Simulation summary

HSE06 + spin-orbit coupling predicts that electrons in SrZr(PO4)2 (space group P-1) (remark: The electrons are so heavy that they may hop rather than move in bands, which the calculation assumes) has a thermopower S with 1e+18 carriers/cm³ at 300 K of -721 uV/K, a thermopower S with 1e+19 carriers/cm³ at 300 K of -523 uV/K, a thermopower S with 1e+20 carriers/cm³ at 300 K of -325 uV/K and a thermopower S with 1e+21 carriers/cm³ at 300 K of -138 uV/K.
r2SCAN + spin-orbit coupling predicts that holes in AgMg$_2$GaTe$_4$ (silver magnesium gallium telluride) (space group #121) has a thermopower S with 1e+18 carriers/cm³ at 300 K of 477 uV/K, a thermopower S with 1e+19 carriers/cm³ at 300 K of 289 uV/K, a thermopower S with 1e+20 carriers/cm³ at 300 K of 139 uV/K and a thermopower S with 1e+21 carriers/cm³ at 300 K of 44 uV/K.
HSE06 + spin-orbit coupling predicts that holes in AgF$_4$LiO$_4$V$_2$ (space group #13) (remark: The holes are so heavy that they may hop rather than move in bands, which the calculation assumes) has a thermopower S with 1e+18 carriers/cm³ at 300 K of 813 uV/K, a thermopower S with 1e+19 carriers/cm³ at 300 K of 615 uV/K, a thermopower S with 1e+20 carriers/cm³ at 300 K of 416 uV/K and a thermopower S with 1e+21 carriers/cm³ at 300 K of 217 uV/K.
r2SCAN+U + spin-orbit coupling predicts that holes in Ni$_2$Sc$_2$O$_7$ (nickel scandium oxide) (space group #227) (remark: The undoped crystal's own electrons and holes change the coefficient by 10 μV/K or more up to 10¹⁹ per cm³ at 900 K, and the second set's often at heavier doping and lower temperature too. Those values hang on the gap, and on giving electrons and holes the same relaxation time. HSE06 gives these bands a gap of 1.99 eV) has a thermopower S with 1e+18 carriers/cm³ at 300 K of 685 uV/K, a thermopower S with 1e+19 carriers/cm³ at 300 K of 487 uV/K, a thermopower S with 1e+20 carriers/cm³ at 300 K of 292 uV/K and a thermopower S with 1e+21 carriers/cm³ at 300 K of 119 uV/K.
r2SCAN + spin-orbit coupling gives electrons in Ca5Ta4O15 (space group P-3m1) a thermopower S with 1e+18 carriers/cm³ at 300 K of -521 uV/K, a thermopower S with 1e+19 carriers/cm³ at 300 K of -327 uV/K, a thermopower S with 1e+20 carriers/cm³ at 300 K of -167 uV/K and a thermopower S with 1e+21 carriers/cm³ at 300 K of -69 uV/K.
r2SCAN + spin-orbit coupling gives holes in ScTiTaO$_6$ (scandium titanium tantalum oxide) (space group #102) a thermopower S with 1e+18 carriers/cm³ at 300 K of 587 uV/K, a thermopower S with 1e+19 carriers/cm³ at 300 K of 389 uV/K, a thermopower S with 1e+20 carriers/cm³ at 300 K of 199 uV/K and a thermopower S with 1e+21 carriers/cm³ at 300 K of 56 uV/K.
HSE06 + spin-orbit coupling gives holes in Ca$_2$LaO$_6$Sb (space group #14) a thermopower S with 1e+18 carriers/cm³ at 300 K of 634 uV/K, a thermopower S with 1e+19 carriers/cm³ at 300 K of 437 uV/K, a thermopower S with 1e+20 carriers/cm³ at 300 K of 254 uV/K and a thermopower S with 1e+21 carriers/cm³ at 300 K of 115 uV/K.
r2SCAN + spin-orbit coupling gives holes in Sr$_3$MgPtO$_6$ (strontium magnesium platinum oxide) (space group #167) (remark: The holes are so heavy that they may hop rather than move in bands, which the calculation assumes) a thermopower S with 1e+18 carriers/cm³ at 300 K of 749 uV/K, a thermopower S with 1e+19 carriers/cm³ at 300 K of 551 uV/K, a thermopower S with 1e+20 carriers/cm³ at 300 K of 352 uV/K and a thermopower S with 1e+21 carriers/cm³ at 300 K of 153 uV/K.